Simulation summary

Compound & Space group & System & Theory & Result \\
\hline
Ir2Be2Zn & I4/mmm & (110) surface & RPBE & adsorption energy of C by RPBE 1.83 eV \\
tetragonal Ta₂MoN₂ (001) & P4/nmm, #129 & slab: large & RPBE & adsorption energy of C by RPBE 1.90 eV; adsorption energy of O by RPBE -1.35 eV; adsorption energy of C less that of O by RPBE 3.25 eV \\